Compound, Space group, Method, Result
Cu5Mn2O2(PO4)4, C2, HSE06, calculated least direct gap 2.48 eV
CuZnAuSiSe2S2, P21, HSE06, calculated least direct gap 2.33 eV
Han purple (BaCuSi2O6), I41/acd, HSE06, calculated least direct gap 4.25 eV
Rb3AlSb2, Ibam, HSE06, calculated least direct gap 1.22 eV; calculated band gap with spin-orbit coupling 1.22 eV; calculated least direct gap with spin-orbit coupling 1.22 eV
Sr2RuTaO6, Fm-3m, HSE06, calculated least direct gap 1.76 eV
InTiPSe5, C2/m, HSE06, calculated least direct gap 0.90 eV; calculated band gap with spin-orbit coupling 0.73 eV
Y3RuO7, C2221, HSE06, calculated least direct gap 2.45 eV
RhGeS, P21, HSE06, calculated least direct gap 1.20 eV; calculated band gap with spin-orbit coupling 0.95 eV